First-principles data

Ga3AlBi3As [Pm], lattice fixed to that of Ga3AlSb3As; r²SCAN+SOC; density of states within about 0.2 eV of the Fermi level 0.056 states/eV per atom
V2MoB4 [Immm]; HSE12s; density of states within about 0.2 eV of the Fermi level 0.305 states/eV per atom
V5CoSi2 [P-4m2]; HSE06; density of states within about 0.2 eV of the Fermi level 0.504 states/eV per atom
SrCuPtGa2 [I-4m2]; r2SCAN; density of states within about 0.2 eV of the Fermi level 0.470 states/eV per atom; Drude plasma energy (mean over directions) 5.519 eV; Drude plasma energy (in the basal plane) 5.808 eV; Drude plasma energy (along c) 4.891 eV; resistivity times mean free path, ρλ (mean over directions) 11.96 10⁻¹⁶ Ω m²; resistivity times mean free path, ρλ (in the basal plane) 10.23 10⁻¹⁶ Ω m²
SnGe4C [I-4m2], +1.5% biaxial strain in the (001) plane; MS2 (remark: doubtful: the average over energy may be far from the value at the Fermi level itself, and can even change the other way); density of states within about 0.2 eV of the Fermi level 0.178 states/eV per atom
YZrAl4 [F-43m]; r2SCAN; density of states within about 0.2 eV of the Fermi level 0.333 states/eV per atom
InVSe2 [P-6m2], +0.75% shear, axes [0001] and [1-100]; WC; density of states within about 0.2 eV of the Fermi level 0.558 states/eV per atom; mean Fermi velocity 3.501 10⁵ m/s
RhAu4, (101)-oriented film, approximately 10 Å thick, {531} in cubic notation, with silver replacing the outermost gold; PBEsol (remark: doubtful); density of states within about 0.2 eV of the Fermi level 0.852 states/eV per atom